Q: What does r2SCAN give for Y2HfN3 (Immm)?
A: The minimum hafnium–nitrogen bond distance d_min is 2.27 angstrom and the minimum yttrium–nitrogen bond distance d_min is 2.38 angstrom.

Q: What does r2SCAN give for β-protactinium hydride?
A: The μ_0M_s is 0.50 T and the P(EF) is 69 %.

Task: estimate the r2SCAN shifted to the HSE06 gap result for Cu2MgSn3S8 (R-3m).
Answer: RI at 589 nm (polarization ⊥ c) 3.32 and index of refraction along c at a wavelength of 589 nm 3.36

Q: What does r2SCAN give for TiRuO4 (Cmmm)?
A: The average atomic basin volume of titanium from Bader analysis is 7.0 Å3, the average atomic basin volume of ruthenium from Bader analysis is 10.5 Å3 and the average atomic basin volume of oxygen from Bader analysis is 11.4 Å3.